Computed values

compound  symmetry  case  method  remark  result
beta-lithium phosphate  -  C atom occupying an O lattice site, 4b position, fractional coordinates 0.21, 0.69, 0.4  HSE06 hybrid DFT  -  (3+/4+) thermodynamic transition level above the valence band edge 0.92 eV; (3+/4+) thermodynamic transition level below the conduction band edge 7.09 eV; (0/1+) thermodynamic transition level above the valence band edge 2.39 eV; (0/1+) thermodynamic transition level below the conduction band edge 5.62 eV; (1-/0) thermodynamic transition level above the valence band edge 4.88 eV; (1-/0) thermodynamic transition level below the conduction band edge 3.13 eV
Ag$_{6}$W$_{3}$O$_{8}$(TeO$_{3}$)$_{4}$  C2/c  Nb atom occupying a W lattice site, 8f site at (0.16, 0.31, 0.34)  r2SCAN with HSE06 band edges  further charges may be stable  (1-/0) thermodynamic transition level above the valence band edge 1.02 eV; (1-/0) thermodynamic transition level below the conduction band edge 2.87 eV
rutile germanium dioxide  -  defect pair of the Ge vacancy and a Si atom occupying a Ge lattice site  HSE06 hybrid DFT  Si_Ge–v_Ge can rearrange into a lower defect  (3-/2-) thermodynamic transition level above the valence band edge 1.71 eV; (3-/2-) thermodynamic transition level below the conduction band edge 2.03 eV
CsAg$_{5}$Te$_{3}$  P4$_{2}$/mnm  Cd atom occupying an Ag lattice site, Wyckoff site 4g, x = 0.18, y = 0.82, z = 0  r2SCAN+rVV10 with HSE06 band edges  -  (0/1+) thermodynamic transition level above the valence band edge 0.51 eV; (0/1+) thermodynamic transition level below the conduction band edge 0.01 eV
Ru$_{2}$Ge$_{3}$  Pbcn  As atom occupying a Ge lattice site, Wyckoff 8d, x = 0.07, y = 0.22, z = 0.96  HSE06 hybrid DFT  -  (0/1+) thermodynamic transition level above the valence band edge 0.87 eV; (0/1+) thermodynamic transition level below the conduction band edge 0.00 eV
ullmannite-type IrSbSe  -  Ir vacancy  r2SCAN with HSE06 band edges  further charges may be stable  (0/1+) thermodynamic transition level above the valence band edge 0.64 eV; (0/1+) thermodynamic transition level below the conduction band edge 1.26 eV; (1-/0) thermodynamic transition level above the valence band edge 0.95 eV; (1-/0) thermodynamic transition level below the conduction band edge 0.96 eV; (2-/1-) thermodynamic transition level above the valence band edge 1.08 eV; (2-/1-) thermodynamic transition level below the conduction band edge 0.83 eV
calcium thiosilicate  Pnma  Li atom occupying a Ca lattice site, Wyck. 4a, frac. coords. 0 0 0  r2SCAN with HSE06 band edges  -  (1-/0) thermodynamic transition level above the valence band edge 1.10 eV; (1-/0) thermodynamic transition level below the conduction band edge 3.15 eV
CuNbO$_{3}$  P2$_{1}$/c  Ti atom occupying a Nb lattice site  HSE06 hybrid DFT  -  (0/1+) thermodynamic transition level above the valence band edge 0.15 eV; (0/1+) thermodynamic transition level below the conduction band edge 1.67 eV; (1-/0) thermodynamic transition level above the valence band edge 0.87 eV; (1-/0) thermodynamic transition level below the conduction band edge 0.94 eV
La$_{4}$SiO$_{8}$  Pnma  O vacancy, Wyckoff 8d, x = 0.0, y = 0.51, z = 0.26  HSE06 hybrid DFT  -  (1+/2+) thermodynamic transition level above the valence band edge 3.92 eV; (1+/2+) thermodynamic transition level below the conduction band edge 1.78 eV; (0/1+) thermodynamic transition level above the valence band edge 4.71 eV; (0/1+) thermodynamic transition level below the conduction band edge 0.99 eV; (1-/0) thermodynamic transition level above the valence band edge 5.05 eV; (1-/0) thermodynamic transition level below the conduction band edge 0.65 eV
rhombohedral Ca3SiO5  R3m  N on O's site, site 9b at 0.12 0.88 0.46  r2SCAN with HSE06 band edges  The perfect crystal gains by a distortion that a defect or a carrier set off in another calculation, so it is probably unstable at 0 K, and these numbers are for the undistorted form  (1+/2+) thermodynamic transition level above the valence band edge 0.92 eV; (1+/2+) thermodynamic transition level below the conduction band edge 3.90 eV; (0/1+) thermodynamic transition level above the valence band edge 1.18 eV; (0/1+) thermodynamic transition level below the conduction band edge 3.64 eV; (1-/0) thermodynamic transition level above the valence band edge 1.66 eV; (1-/0) thermodynamic transition level below the conduction band edge 3.17 eV
Zn$_{3}$SeS$_{2}$  Cc  antisite Se on the Zn sublattice, Wyck. 4a, frac. coords. 0.02 0.41 0.01  DD-RSH-CAM  -  (2-/1-) thermodynamic transition level above the valence band edge 2.68 eV; (2-/1-) thermodynamic transition level below the conduction band edge 0.97 eV
Au$_{3}$ScO$_{6}$  P$\bar{1}$  Au interstitial  r2SCAN with HSE06 band edges  further charges may be stable  (1-/0) thermodynamic transition level above the valence band edge 1.85 eV; (1-/0) thermodynamic transition level below the conduction band edge 0.69 eV
β-gallium oxide  C2/m  defect pair of a C atom occupying an O lattice site and an Al atom occupying a Ga lattice site  HSE06 hybrid DFT  -  (1-/0) thermodynamic transition level above the valence band edge 3.76 eV; (1-/0) thermodynamic transition level below the conduction band edge 0.42 eV; (2-/1-) thermodynamic transition level above the valence band edge 3.92 eV; (2-/1-) thermodynamic transition level below the conduction band edge 0.26 eV
BaAlNbO$_{5}$  C2/c  Nb vacancy  r2SCAN with HSE06 band edges  further charges may be stable  (1-/3+) thermodynamic transition level above the valence band edge 1.66 eV; (1-/3+) thermodynamic transition level below the conduction band edge 2.82 eV; (2-/1-) thermodynamic transition level above the valence band edge 1.88 eV; (2-/1-) thermodynamic transition level below the conduction band edge 2.60 eV; (3-/2-) thermodynamic transition level above the valence band edge 1.93 eV; (3-/2-) thermodynamic transition level below the conduction band edge 2.55 eV
wurtzite aluminum nitride  P6$_{3}$mc  defect pair of the N vacancy and a Li atom occupying an Al lattice site  PBE0  -  (1+/2+) thermodynamic transition level above the valence band edge 0.69 eV; (0/1+) thermodynamic transition level above the valence band edge 2.32 eV; (1-/0) thermodynamic transition level above the valence band edge 2.44 eV; (2-/1-) thermodynamic transition level above the valence band edge 5.84 eV
Te$_{2}$Se  P6$_{3}$mc  Br atom occupying a Se lattice site  r2SCAN+rVV10 with HSE06 band edges  -  (0/1+) thermodynamic transition level above the valence band edge 0.80 eV; (0/1+) thermodynamic transition level below the conduction band edge 0.00 eV
CdZnSe2  P3m1  Al on Zn's site  HSE06 hybrid DFT  -  (0/1+) thermodynamic transition level above the valence band edge 1.74 eV; (0/1+) thermodynamic transition level below the conduction band edge 0.02 eV
rock-salt lead selenide  -  Er atom occupying a Pb lattice site  HSE06 hybrid DFT  further charges may be stable; 4f levels left out  (0/1+) thermodynamic transition level above the valence band edge 0.72 eV; (0/1+) thermodynamic transition level below the conduction band edge 0.00 eV
Y$_{3}$CuSiS$_{7}$  P6$_{3}$  Mg atom occupying an Y lattice site  HSE06 hybrid DFT  further charges may be stable  (0/1+) thermodynamic transition level above the valence band edge 0.03 eV; (0/1+) thermodynamic transition level below the conduction band edge 2.72 eV; (1-/0) thermodynamic transition level above the valence band edge 0.46 eV; (1-/0) thermodynamic transition level below the conduction band edge 2.29 eV
YAuS$_{2}$  R$\bar{3}$m  S vacancy  DD-RSH-CAM  -  (0/2+) thermodynamic transition level above the valence band edge 1.03 eV; (0/2+) thermodynamic transition level below the conduction band edge 2.35 eV
rubidium disulfide  P$\bar{6}$2m  Br atom occupying a S lattice site, 4h (1/3, 2/3, z) site with z = 0.18  HSE06 hybrid DFT  -  (1-/1+) thermodynamic transition level above the valence band edge 1.04 eV; (1-/1+) thermodynamic transition level below the conduction band edge 1.64 eV
Sr$_{2}$Bi$_{2}$O$_{7}$  Imma  H interstitial  HSE06 hybrid DFT  -  (0/1+) thermodynamic transition level above the valence band edge 1.66 eV; (0/1+) thermodynamic transition level below the conduction band edge 0.01 eV
Au2(Se2O5)(SeO3)2  C2/c  Sm on Au's site, site 4c at 0.25 0.25 0  DD-RSH-CAM  4f levels left out  (0/1+) thermodynamic transition level above the valence band edge 0.77 eV; (0/1+) thermodynamic transition level below the conduction band edge 3.45 eV
Rb$_{3}$Ac$_{2}$BiS$_{6}$  C2/m  Ba atom occupying a Rb lattice site, Wyckoff site 4g, x = 0, y = 0.33, z = 0  HSE06 hybrid DFT  further charges may be stable  (1-/1+) thermodynamic transition level above the valence band edge 3.01 eV; (1-/1+) thermodynamic transition level below the conduction band edge 0.75 eV
orthorhombic strontium zirconate  Pnma  Cl atom occupying an O lattice site, on the 4c site with fractional coordinates (0.48, 0.25, 0.57)  r2SCAN with HSE06 band edges  further charges may be stable  (0/1+) thermodynamic transition level above the valence band edge 5.30 eV; (0/1+) thermodynamic transition level below the conduction band edge 0.01 eV
amorphous InGaZnO4  -  interstitial C, mean over sites  r2SCAN meta-GGA  the same calculation in HSE06 failed its lab check; a learned potential made the glass; only 3 of 6 sites gave a value  (2-/1-) thermodynamic transition level above the valence band edge 2.53 eV; (3-/2-) thermodynamic transition level above the valence band edge 2.86 eV; (2-/0) thermodynamic transition level above the valence band edge 2.59 eV
YCuTe$_{2}$  P3m1  Cu vacancy  r2SCAN+rVV10 with HSE06 band edges  -  (1-/0) thermodynamic transition level above the valence band edge 0.02 eV; (1-/0) thermodynamic transition level below the conduction band edge 1.10 eV
Ga$_{7}$AlP$_{8}$  F$\bar{4}$3m  Al vacancy  r2SCAN with HSE06 band edges  further charges may be stable  (2-/1+) thermodynamic transition level above the valence band edge 1.08 eV; (2-/1+) thermodynamic transition level below the conduction band edge 1.19 eV; (3-/2-) thermodynamic transition level above the valence band edge 1.32 eV; (3-/2-) thermodynamic transition level below the conduction band edge 0.95 eV
cubic double perovskite barium magnesium tungstate  -  Co atom occupying a Mg lattice site  r2SCAN with HSE06 band edges  further charges may be stable  (2+/3+) thermodynamic transition level above the valence band edge 1.15 eV; (2+/3+) thermodynamic transition level below the conduction band edge 3.17 eV; (1+/2+) thermodynamic transition level above the valence band edge 1.28 eV; (1+/2+) thermodynamic transition level below the conduction band edge 3.04 eV; (0/1+) thermodynamic transition level above the valence band edge 1.82 eV; (0/1+) thermodynamic transition level below the conduction band edge 2.50 eV
Y3CuO6  P-1  Cu vacancy  r2SCAN with HSE06 band edges  -  (3-/1-) thermodynamic transition level above the valence band edge 1.51 eV; (3-/1-) thermodynamic transition level below the conduction band edge 0.75 eV
PbSb2O6-type calcium metaantimonate  P$\bar{3}$1m  Tm atom occupying a Ca lattice site  HSE06 hybrid DFT  further charges may be stable; 4f levels left out  (0/1+) thermodynamic transition level above the valence band edge 4.71 eV; (0/1+) thermodynamic transition level below the conduction band edge 0.07 eV
GeAsSe  C2/m  H interstitial  r2SCAN+rVV10 with HSE06 band edges  further charges may be stable  (1-/1+) thermodynamic transition level above the valence band edge 0.94 eV; (1-/1+) thermodynamic transition level below the conduction band edge 0.14 eV